* Rh2VGa in I4/mmm: r2SCAN (remark: metallic, and in good metals electrons carry most of the heat) bulk over shear modulus 2.55, longitudinal sound speed 5.90 km/s, transverse sound speed 3.00 km/s, mean sound speed 3.36 km/s, Debye temperature 419 K, minimum lattice thermal conductivity 1.2 W/(m K)
* K2LiPuBr6 in P2_1/c: r2SCAN+rVV10 net magnetic moment 0.50 μB per atom
* TaGeSi in P4/nmm: r2SCAN permittivity at 633 nm (ε1) 14, permittivity at 633 nm (ε2) 11
* Li2CeFeH8 in P2/m: r2SCAN computed whole band gap of the insulating spin 1.53 eV
* RhPSe in P213, Rh vacancy, in the growth that favours it most: r2SCAN with HSE06 band edges (remark: further charges may be stable) formation energy with Fermi level in mid gap 2.87 eV
* V2Ir9Cu in P4/mmm: r2SCAN-L density of states within about 0.4 eV of the Fermi level 0.798 states/eV per atom
* ordered In0.5Ga1.5Sn in Cmmm: r2SCAN reflectance (450 nm) 89 %, reflectance (550 nm) 88 %, reflectance (633 nm) 88 %, reflectance (650 nm) 88 %
* YScAu6 (100) in Pmm2, top layer YAu3, then ScAu3: r2SCAN work function 4.01 eV
* TaAsO5 in P4/nmm: PBEsol formation energy -2.06 eV per atom
* Cu4Si in Im-3m: HSE06 volume 15.4 Å³ per atom
* BaRh6Bi4 in P-6m2: r2SCAN mean Bader charge (Ba) 1.20 e, mean Bader charge (Rh) -0.40 e, mean Bader charge (Bi) 0.30 e
* KAg2CuO2 in I4/mmm: HSE06 (remark: doubtful: it includes the strain energy of another functional's geometry) formation energy -0.38 eV per atom